Simulation summary

Crystal & Space group & Case & Method & Remark & Result \\
\hline
Zn2Ge4(NH3)4(CH3)4SeS7 & P1 & - & HSE & - & total magnetic moment per atom 0.00 μ_B/atom \\
In1 La1 Po2 & Amm2 & - & r2SCAN+rVV10 shifted to the HSE06 gap & - & calculated onset energy in excess of the band gap E$_g$ 0.08 eV; direct optical absorption onset E$_{onset}$ at 10 μm⁻¹ 1.07 eV; α$_{direct}$ at λ = 589 nm 46 per μm; photovoltaic efficiency limit of a 0.5 μm film from direct optical transitions 7.4 % \\
4H-SiC & P6$_3$mc & gallium–magnesium defect pair (GaSi–MgSi) & r²SCAN & at or just beyond a band edge in HSE06 & trap level E$_t$ − E$_v$ (+1/0) -0.17 eV \\
Be3 Se1 Te3 Zn1 & R3m & - & LDA & doubtful: the result may owe much to the strain of another method's geometry & calculated smallest valence-to-conduction band gap at the same k-point 1.518 eV \\
Ba1 Li2 Sb2 & I4/mmm & - & r2SCAN+rVV10 & - & energy above the ground-state hull 0.0 meV per atom; E$_{coh}$ 3.16 eV atom⁻¹; density 4.89 g/cm³; formation energy per atom including spin-orbit coupling -0.954 eV atom⁻¹ \\
La1 Sn1 & Cmcm & - & r²SCAN & - & number of 5p electrons per tin atom in filled states 2.8; Sn 5p-band center vs. E$_F$ (occupied states) -2.09 eV \\
filled skutterudite CeFe4P12 & Im-3 & - & PBE+D3 & - & spin magnetic moment μ$_S$ on the cerium atom 0.00 Bohr magnetons \\
Ag5 Al6 O12 & P$\bar{6}$2m & (11$\bar{2}$0)-oriented surface & r²SCAN & - & surface energy σ 1.03 J m⁻² \\
C2 Si1 Sn1 Y6 & Fm$\bar{3}$m & - & WC & - & electronic density of states near the Fermi level (within about 0.4 eV) 0.423 states/eV per atom \\
Zr-Ni metallic glass (33.3 at.% Ni, balance Zr) & - & - & r²SCAN & a learned potential made the glass; this method failed its lab check & thermal conductivity (electron + phonon) at 600 K 9.72 W m⁻¹ K⁻¹ \\
Mo9 Ni7 P6 & P$\bar{1}$ & - & r²SCAN & - & work of adhesion at the interface with Zn(0001) calculated with the r2SCAN functional 3.22 J m⁻²; W$_{ad}$/W$_{coh}$ with Zn(0001) (r2SCAN) 4.131 \\
an amorphous solid of 62.5% Si3N4, 37.5% AlN by moles & - & - & r2SCAN+rVV10 & a learned potential made the glass; this method failed its lab check; its conductivities tend to be low & Allen–Feldman thermal conductivity κ$_{AF}$ at T = 100 K 0.521 W m⁻¹ K⁻¹; Allen–Feldman thermal conductivity κ$_{AF}$ at T = 150 K 0.868 W m⁻¹ K⁻¹; Allen–Feldman thermal conductivity κ$_{AF}$ at T = 200 K 1.14 W m⁻¹ K⁻¹; Allen–Feldman thermal conductivity κ$_{AF}$ at T = 250 K 1.34 W m⁻¹ K⁻¹; Allen–Feldman thermal conductivity κ$_{AF}$ at T = 400 K 1.70 W m⁻¹ K⁻¹; Allen–Feldman thermal conductivity κ$_{AF}$ at T = 500 K 1.82 W m⁻¹ K⁻¹ \\
CuAlTe2 & Pm & - & r2SCAN+rVV10 & - & B$_0$ 24 GPa \\
delafossite AgInO2 & R-3m & +2% uniaxial strain along [11-20] & SOGGA & - & lowest zone-centre optic mode frequency (negative when imaginary) 83.87 1/cm \\
spinel ZnFe$_2$O$_4$ & Fd$\bar{3}$m & - & r2SCAN+U & - & total magnetic moment per atom 0.00 μ_B/atom \\
Li3 Na1 Np2 S6 & C2/m & - & r²SCAN & - & hole effective mass along b 1.6 m_e; hole eff. mass (15° from [10$\bar{1}$]) 6.8 m_e; hole eff. mass (25° from [101]) 7.0 m_e \\
alpha′-NaV$_2$O$_5$ & - & - & r2SCAN+U & - & m*$_{DOS}$ (electrons) 25 m_e; effective density of states for electrons at T = 300 K 3e+21 cm^-3; spacing of the two lowest conduction bands in the spin channel of the CBM 0.00 eV; effective mass (holes) 6.2 m_e; density of states effective mass of holes 9.5 m_e; hole effective density of states (Nv) at 300 K 7.4e+20 cm^-3 \\
Os on amorphous Al2O3 & - & - & r2SCAN with HSE06 band edges & a learned potential made the glass; doubtful & Schottky barrier to the valence band 3.87 eV \\
Au1 Ba1 Se2 & P4mm & - & r2SCAN+rVV10 & - & number of 5p electrons per barium atom in filled states 6.0; Ba 5p-band center vs. E$_F$ (occupied states) -12.47 eV; number of 5d electrons per gold atom in filled states 9.5; Au 5d-band center vs. E$_F$ (occupied states) -4.00 eV; number of 4p electrons per selenium atom in filled states 5.0; Se 4p-band center vs. E$_F$ (occupied states) -2.22 eV \\
Bi(01$\bar{1}$2)/1L MoS$_2$ junction & - & - & r2SCAN+rVV10 with HSE06 band edges & this method failed a lab check: a barrier's change between two contacts, against spectra & Schottky barrier to the conduction band 0.372 eV; Schottky barrier to the valence band 1.705 eV \\
CsZrSe2F & P21/m & - & r2SCAN+rVV10 & - & m*$_{DOS}$ (electrons) 3.6 m_e; effective density of states for electrons at T = 300 K 1.7e+20 cm^-3; gap to the next-higher conduction band 0.21 eV; effective mass (holes) 0.51 m_e; density of states effective mass of holes 2.0 m_e; hole effective density of states (Nv) at 300 K 7e+19 cm^-3 \\
S3 Sn1 Sr1 & Pnma & manganese incorporated on the tin sublattice (MnSn) & r2SCAN with HSE06 band edges & further charges may be stable & no-phonon line energy for hole trapping by the defect in charge state -1 1.04 eV \\
N1 Pt1 V2 & P6$_3$/mmc & - & r2SCAN with spin–orbit coupling & - & m$_{orb}$(V) for M ∥ c -0.001 Bohr magnetons \\
K2CuTaSe4 & Fddd & - & r2SCAN+rVV10 and r2SCAN & - & mean energy of the longitudinal polar phonons 17 meV \\